Computed values

With r2SCAN, we obtain for amorphous Al46Si34La20 oxide (remark: a learned potential made the glass) an energy of formation of -3.194 eV atom⁻¹.
With r2SCAN, we obtain for the (100) surface of Sr2CuFeO3S (P4/nmm) (ending in Sr2CuFeO3S over Sr2CuFeO3S) an energy of occupied surface states above the valence band maximum of 0.26 eV, a lowest empty surface level below the bottom of the conduction band of 0.11 eV and a mean in-plane tensile surface stress of 0.9 N/m.
Calculations on Ca2AlO3Cl (P4/nmm) with r2SCAN+rVV10 yield a mean net atomic charge of Ca from Bader analysis of 1.57 e, a mean net atomic charge of Al from Bader analysis of 2.57 e, a mean net atomic charge of O from Bader analysis of -1.63 e and a mean net atomic charge of Cl from Bader analysis of -0.82 e.
Calculations on Co3PtTe8 (C2/m) with r2SCAN+rVV10 yield a L* (CIELAB colour) of 79, a CIE 1976 a* coordinate of -4, a b* (CIELAB color) of 5 and a chroma C* of 6.
Calculations on Fe5B2P (I4/mcm) with PBEsol yield an a-axis resistivity at 300 K of 51 μΩ-cm and a c-axis resistivity at 300 K of 95 μΩ-cm.
Calculations on a-Ge-Se-In-Te (27 at.% Se, 13 at.% In and 12 at.% Te, balance Ge) with r2SCAN+rVV10 (remark: a learned potential made the glass; this method failed its lab check; its conductivities tend to be low) yield an Allen–Feldman (AF) thermal conductivity at T = 300 K of 0.209 W/m·K and a thermal diffusivity at 300 K of 0.142 mm²/s.
Calculations on CaSc4Au5 (P4/mmm) with r2SCAN yield a mean net atomic charge of Ca from Bader analysis of 1.37 e, a mean net atomic charge of Sc from Bader analysis of 1.66 e and a mean net atomic charge of Au from Bader analysis of -1.61 e.
With r2SCAN, we obtain for Y6GaAs2 (P-62m) a computed VBM–CBM gap of 0.00 eV.
Calculations on Zn3InAlO6 (R3m) with r2SCAN yield a lattice thermal conductivity along the most conductive direction at 300 K (BTE, r2SCAN) of 30.88 W/m·K and a lattice thermal conductivity enhancement on isotopic purification at 300 K (r2SCAN) of 4.7 %.
Calculations on LaY2Ir2PtZn3 (Amm2) with r2SCAN yield a ρ × λ (worst axis) of 27.0 ×10⁻¹⁶ Ω m².
Calculations on NbFe2B (Cmcm) with r2SCAN yield a ρ × λ (worst axis) of 35.8 ×10⁻¹⁶ Ω m².
Calculations on rhombohedral Ge4As2Te7 (0001)/trigonal Te (10-10) with r2SCAN+rVV10 yield an ideal work of separation of 0.254 J/m2 and a minimum atom–atom distance between film and substrate of 3.49 Å.
Calculations on Na2NiTeO6 (P-31c) with r2SCAN+U shifted to the HSE06 gap yield a long-wavelength index of refraction of 2.11, an electronic dielectric constant of 4.46, a n at 589 nm of 2.25, a static electronic birefringence of 0.232, a birefringence (λ = 589 nm) of 0.304 and an Abbe number Vd of 9.7.
With HSE06 + SOC, we obtain for n-type conduction in CaZn2Sb2 (P-3m1) a Seebeck coefficient (1e+18 cm⁻³ doping, 600 K) of -239 uV/K, a Seebeck coefficient (1e+19 cm⁻³ doping, 600 K) of -340 uV/K, a Seebeck coefficient (1e+20 cm⁻³ doping, 600 K) of -180 uV/K and a Seebeck coefficient (1e+21 cm⁻³ doping, 600 K) of -53 uV/K.
With r2SCAN, we obtain for a random substitutional alloy of (NbxFe1−x)2O5 (x = 0.875) (C2/c) a mixing enthalpy ΔH_mix of 24.0 meV per atom, a ΔH_mix/[x(1 − x)] of 0.768 eV per shared site, a net spin moment ms of 0.00 μB/atom, a density ρ of 5.21 g/cc and an excess volume relative to Vegard's law of 0.2 %.
With r2SCAN+rVV10 with HSE06 band edges, we obtain for Pnnm NiSb2(110) on Cmc21 BaMgF4(010) (remark: this method failed a lab check: a barrier's change between two metals on one substrate) a φBn of 3.82 eV and a φBp of 5.64 eV.